Simulation summary

We ran r2SCAN+rVV10 on sodium hexachloromolybdate(III) (P-31c) and found that its volume of the conventional unit cell (20 atoms) is 484.6 Å³.
When HfZr2NbO8 (Pmm2) is calculated with PBEsol, the volume of the conventional unit cell is 129.8 Å³ and the number of formula units Z is 1.
We ran PBEsol on CrO5Zr (Pm) and found that its volume of the conventional unit cell is 85.24 Å³ and its number of formula units Z is 1.
We ran PBE+D3(BJ) on rhombohedral antimony(III) selenide and found that its volume of the conventional unit cell (hexagonal axes) is 392.1 Å³ and its number of atoms in the cell is 15.
When AuBaNiSn2 (P4/nmm) is calculated with r²SCAN, the volume of the conventional unit cell is 238.7 Å³ and the number of atoms in the cell is 10.
When Cd4Mg2S4SeTe (Cm) is calculated with SevenNet-0 (machine-learned potential), the volume of the conventional unit cell (24 atoms) is 654.1 Å³.
When Ag2Cd2InGa (Pm) is calculated with PBEsol, the volume of the conventional unit cell is 115.8 Å³ and the number of atoms in the cell is 6.
When Al4CoCu3 (P4/mmm) is calculated with r²SCAN, the volume of the conventional unit cell is 100.3 Å³, the number of atoms in the cell is 8 and the volume per atom is 12.53 Å³.
When AsBi2In2Y (P-6m2) is calculated with PBE+D3(BJ), the volume of the conventional unit cell is 220.2 Å³, the number of atoms in the cell is 6 and the volume per atom is 36.71 Å³.
We ran r2SCAN+U on Ga3O6V (R-3) and found that its volume of the conventional unit cell (hexagonal axes) is 587.4 Å³, its number of formula units Z is 6 and its volume per atom is 9.790 Å³.
When Nd2S2Te (P-3m1) is calculated with r2SCAN+rVV10, the volume of the conventional unit cell is 143.7 Å³, the number of atoms in the cell is 5 and the volume per atom is 28.74 Å³.
We ran LDA on ordered Nb3Sn0.25Ge0.75 (Fm-3) and found that its volume of the conventional unit cell (64 atoms) is 1067 Å³.